Simulation summary

Mn₂CrGe (manganese chromium germanide) (space group F4̄3m)
functional: r²SCAN
CIELAB lightness L*: 70
CIE 1976 a* coordinate: -1
CIELAB b* (+ yellow, − blue): 2
chroma (C*_ab): 2

Hf-Ta-Mo compound HfTa₂Mo (space group Immm)
functional: r²SCAN
CIELAB lightness L*: 76
CIE 1976 a* coordinate: 3
CIELAB b* (+ yellow, − blue): 2
chroma (C*_ab): 3

TiNb2Pd (space group F-43m)
functional: r²SCAN
CIELAB lightness L*: 89
CIE 1976 a* coordinate: -2
CIELAB b* (+ yellow, − blue): 6
chroma (C*_ab): 6

Zr₂Pt₉Ge (zirconium platinum germanide) (space group P4/mmm)
functional: r²SCAN
CIELAB lightness L*: 80
CIE 1976 a* coordinate: 1
CIELAB b* (+ yellow, − blue): -2
chroma (C*_ab): 3

Sc8CoGa3 (space group P63mc)
functional: r²SCAN
CIELAB lightness L*: 77
CIE 1976 a* coordinate: 1
CIELAB b* (+ yellow, − blue): 1
chroma (C*_ab): 1

Ba-Rh-Pd-Bi compound Ba₂Rh₃PdBi₄ (space group P4̄m2)
functional: r2SCAN+rVV10
CIELAB lightness L*: 71
CIE 1976 a* coordinate: 4
CIELAB b* (+ yellow, − blue): 13
chroma (C*_ab): 14

Np₂Be₄AlSi₃ (neptunium beryllium aluminum silicide) (space group P4̄m2)
functional: r²SCAN
CIELAB lightness L*: 74
CIE 1976 a* coordinate: 2
CIELAB b* (+ yellow, − blue): 0.00
chroma (C*_ab): 2

La2Au4Al3Ge (space group P-4m2)
functional: r²SCAN
CIELAB lightness L*: 80
CIE 1976 a* coordinate: -3
CIELAB b* (+ yellow, − blue): 6
chroma (C*_ab): 6

GdTl3 (space group Pm-3m)
functional: r²SCAN
CIELAB lightness L*: 88
CIE 1976 a* coordinate: -1
CIELAB b* (+ yellow, − blue): 7
chroma (C*_ab): 8

Nb-Au-Sn compound Nb₂AuSn (space group P4/mmm)
functional: r²SCAN
CIELAB lightness L*: 75
CIE 1976 a* coordinate: 3
CIELAB b* (+ yellow, − blue): 3
chroma (C*_ab): 4

Sr-Pd-Sn compound Sr₂PdSn₈ (space group P4/mmm)
functional: r²SCAN
CIELAB lightness L*: 90
CIE 1976 a* coordinate: -1
CIELAB b* (+ yellow, − blue): 3
chroma (C*_ab): 3

Nb₂BS MAX phase
functional: r²SCAN
CIELAB lightness L*: 71
CIE 1976 a* coordinate: 3
CIELAB b* (+ yellow, − blue): 0.00
chroma (C*_ab): 3

Ba-Pd-Au-Bi compound BaPdAuBi₂ (space group P2₁/m)
functional: r2SCAN+rVV10
CIELAB lightness L*: 74
CIE 1976 a* coordinate: -1
CIELAB b* (+ yellow, − blue): 0.00
chroma (C*_ab): 1

La-Zn-In compound La₂ZnIn₃ (space group Pmm2)
functional: r²SCAN
CIELAB lightness L*: 76
CIE 1976 a* coordinate: 4
CIELAB b* (+ yellow, − blue): 4
chroma (C*_ab): 5

Mn-Co compound MnCo₃ (space group Immm)
functional: r²SCAN
CIELAB lightness L*: 80
CIE 1976 a* coordinate: -3
CIELAB b* (+ yellow, − blue): 2
chroma (C*_ab): 3

Mg-Cu-Ag compound Mg₂CuAg (space group P4/mmm)
functional: r²SCAN
CIELAB lightness L*: 91
CIE 1976 a* coordinate: -3
CIELAB b* (+ yellow, − blue): -2
chroma (C*_ab): 4

Ni-Ir-Ga compound Ni₄IrGa₅ (space group P4/mmm)
functional: r²SCAN
CIELAB lightness L*: 72
CIE 1976 a* coordinate: 1
CIELAB b* (+ yellow, − blue): 0.00
chroma (C*_ab): 1

Ag-Zn-Al compound Ag₆ZnAl₅ (space group C2/m)
functional: r²SCAN
CIELAB lightness L*: 89
CIE 1976 a* coordinate: 0.00
CIELAB b* (+ yellow, − blue): 2
chroma (C*_ab): 2

Rh-Zn-Al compound RhZnAl₂ (space group I4̄m2)
functional: r²SCAN
CIELAB lightness L*: 73
CIE 1976 a* coordinate: 2
CIELAB b* (+ yellow, − blue): 2
chroma (C*_ab): 3

Ca₈Cu₃In₄N₅ (calcium copper indium nitride) (space group Immm)
functional: r²SCAN
CIELAB lightness L*: 74
CIE 1976 a* coordinate: 2
CIELAB b* (+ yellow, − blue): -1
chroma (C*_ab): 2

Mg₅Sn₂Ge₂ (magnesium tin germanide) (space group Cmce)
functional: r²SCAN
CIELAB lightness L*: 84
CIE 1976 a* coordinate: 1
CIELAB b* (+ yellow, − blue): 0.00
chroma (C*_ab): 1

Pt2PdGa (space group Fmmm)
functional: r²SCAN
CIELAB lightness L*: 84
CIE 1976 a* coordinate: -1
CIELAB b* (+ yellow, − blue): 7
chroma (C*_ab): 7

Pd4Pt3Ga (space group C2/m)
functional: r²SCAN
CIELAB lightness L*: 84
CIE 1976 a* coordinate: 1
CIELAB b* (+ yellow, − blue): 3
chroma (C*_ab): 3

La2AuSb4 (space group P-4m2)
functional: r2SCAN+rVV10
CIELAB lightness L*: 70
CIE 1976 a* coordinate: -1
CIELAB b* (+ yellow, − blue): -1
chroma (C*_ab): 1

Mg-Cu-Zn compound Mg₄Cu₅Zn (space group P4/mmm)
functional: r²SCAN
CIELAB lightness L*: 89
CIE 1976 a* coordinate: 2
CIELAB b* (+ yellow, − blue): -1
chroma (C*_ab): 3

RuPdPt2 (space group P4/mmm)
functional: r²SCAN
CIELAB lightness L*: 90
CIE 1976 a* coordinate: 0.00
CIELAB b* (+ yellow, − blue): 2
chroma (C*_ab): 2

Sc-Mn-Ga compound Sc₆MnGa₂ (space group P6̄2m)
functional: r²SCAN
CIELAB lightness L*: 71
CIE 1976 a* coordinate: 3
CIELAB b* (+ yellow, − blue): -1
chroma (C*_ab): 3

YSc2Cu2Ga2 (space group R-3m)
functional: r²SCAN
CIELAB lightness L*: 76
CIE 1976 a* coordinate: -3
CIELAB b* (+ yellow, − blue): 10
chroma (C*_ab): 10

CaNb₄O₆ (calcium niobium oxide) (space group P4/mmm)
functional: r²SCAN
CIELAB lightness L*: 72
CIE 1976 a* coordinate: -6
CIELAB b* (+ yellow, − blue): 13
chroma (C*_ab): 14

Y-In compound Y₃In (space group I4/mmm)
functional: r²SCAN
CIELAB lightness L*: 81
CIE 1976 a* coordinate: -3
CIELAB b* (+ yellow, − blue): 12
chroma (C*_ab): 12

YCu5In7 (space group Imm2)
functional: r²SCAN
CIELAB lightness L*: 87
CIE 1976 a* coordinate: 0.00
CIELAB b* (+ yellow, − blue): 0.00
chroma (C*_ab): 1

La4P2TeSe (space group P2/m)
functional: r2SCAN+rVV10
CIELAB lightness L*: 56
CIE 1976 a* coordinate: -9
CIELAB b* (+ yellow, − blue): -6
chroma (C*_ab): 11